{"formula": "Hg2SSe", "sg": "P3m1", "xc": "Stillinger-Weber (force field)", "lowest optical phonon frequency at Γ (imaginary shown as negative) [cm-1]": 49.95}
{"formula": "CaZn4Se4Te", "sg": "Imm2, #44", "case": "+4.5% shear strain between [100] and [010]", "xc": "GGA-PBEsol", "lowest optical phonon frequency at Γ (imaginary shown as negative) [cm-1]": 20.81}
{"formula": "KTaSe2", "sg": "P-6m2", "xc": "GGA-PBEsol", "lowest optical phonon frequency at Γ (imaginary shown as negative) [cm-1]": 101.8}
{"formula": "CaLaFe4Si4", "sg": "P4/mmm, #123", "xc": "GGA-PBEsol", "lowest optical phonon frequency at Γ (imaginary shown as negative) [cm-1]": 114.4}
{"formula": "In4NP3", "sg": "P3m1, #156", "xc": "GGA-PBEsol", "lowest optical phonon frequency at Γ (imaginary shown as negative) [cm-1]": 40.62}
{"formula": "MgSc3Ru2", "sg": "P4/mmm", "xc": "HSE", "lowest optical phonon frequency at Γ (imaginary shown as negative) [cm-1]": 87.95}
{"formula": "CsNa2Au3", "sg": "P4/mmm", "xc": "GGA-PBEsol", "lowest optical phonon frequency at Γ (imaginary shown as negative) [cm-1]": 34.56}
{"formula": "RhPt5", "sg": "C2/m, #12", "case": "+3.6% uniaxial strain along [100]", "xc": "HSE", "lowest optical phonon frequency at Γ (imaginary shown as negative) [cm-1]": 80.89}
{"formula": "CsCl-type AuMg", "case": "+1.5% biaxial strain in the (001) plane", "xc": "HSE", "remark": "doubtful: the k-mesh, or the interpolation on it, may be too coarse", "lowest optical phonon frequency at Γ (imaginary shown as negative) [cm-1]": 187.8}
{"formula": "Zr2WS2Se4", "sg": "P3m1, #156", "xc": "rVV10", "lowest optical phonon frequency at Γ (imaginary shown as negative) [cm-1]": 22.88}
{"formula": "Nb3Mo5", "sg": "P-4m2, #115", "xc": "GGA-PBEsol", "lowest optical phonon frequency at Γ (imaginary shown as negative) [cm-1]": 145.1, "basal-plane resistivity due to electron-phonon scattering at 300 K [μΩ cm]": 5.111, "phonon-limited electrical resistivity ρ_c at 300 K [μΩ cm]": 4.938, "electron-phonon coupling strength λ": 0.292, "electron mean free path at 300 K [nm]": 15.10}
{"formula": "Sr3Ca3SnS8", "sg": "R-3m", "case": "+3% uniaxial strain along [11-20], other dimensions held", "xc": "r²SCAN", "lowest optical phonon frequency at Γ (imaginary shown as negative) [cm-1]": 74.11, "ε_∞ (isotropic average)": 4.453, "zero-frequency electronic refractive index (directional average)": 2.110}
{"formula": "Cd3Cu2ZnO6", "sg": "C2, #5", "xc": "MACE-MPA-0 (machine-learned potential)", "lowest optical phonon frequency at Γ (imaginary shown as negative) [cm-1]": 31.45}
{"formula": "CaPtSn", "sg": "P-62m", "xc": "PET-OMat-S (machine-learned potential)", "lowest optical phonon frequency at Γ (imaginary shown as negative) [cm-1]": 66.12}
{"formula": "Pt2FeCo", "sg": "Imm2", "xc": "GGA-PBEsol", "lowest optical phonon frequency at Γ (imaginary shown as negative) [cm-1]": -62.26}
{"formula": "h-BN", "sg": "P6_3/mmc, #194", "case": "+3.6% shear strain between [11-20] and [0001]", "xc": "rVV10", "lowest optical phonon frequency at Γ (imaginary shown as negative) [cm-1]": 45.35}
{"formula": "Ti2TaNbCu8", "sg": "C2/m, #12", "case": "+2% biaxial strain in the (010) plane", "xc": "GGA-PBEsol", "lowest optical phonon frequency at Γ (imaginary shown as negative) [cm-1]": 80.57}
{"formula": "chalcopyrite AgInTe2", "xc": "PET-MAD-S 1.6 (machine-learned potential)", "lowest optical phonon frequency at Γ (imaginary shown as negative) [cm-1]": 27.14}
{"formula": "CdZn4Se4Te", "sg": "R3m, #160", "case": "+1.6% biaxial strain in the (11-20) plane", "xc": "Stillinger-Weber (force field)", "lowest optical phonon frequency at Γ (imaginary shown as negative) [cm-1]": 37.87}
{"formula": "Ta2CoAl3", "sg": "R-3m, #166", "case": "+1% uniaxial strain along [11-20]", "xc": "EAM (force field)", "remark": "doubtful: it relaxed to a cell whose proportions differ from the given one's by over 8%", "lowest optical phonon frequency at Γ (imaginary shown as negative) [cm-1]": -45.79}
{"formula": "Pt2CoAl3", "sg": "P4/mmm", "case": "-1.5% uniaxial strain along [110]", "xc": "PET-OMAD-S (machine-learned potential)", "lowest optical phonon frequency at Γ (imaginary shown as negative) [cm-1]": 54.12}
{"formula": "In2Al2P3Sb", "sg": "R3m, #160", "xc": "GGA-PBEsol", "lowest optical phonon frequency at Γ (imaginary shown as negative) [cm-1]": 40.96}
{"formula": "Sc3Zn2Ga", "sg": "P-3m1, #164", "case": "+1.6% biaxial strain in the (0001) plane", "xc": "r²SCAN", "lowest optical phonon frequency at Γ (imaginary shown as negative) [cm-1]": 101.3}
{"formula": "ZrIr2Zn", "sg": "P4/mmm, #123", "case": "+1.5% biaxial strain in the (110) plane, other dimensions held", "xc": "HSE", "lowest optical phonon frequency at Γ (imaginary shown as negative) [cm-1]": 126.8}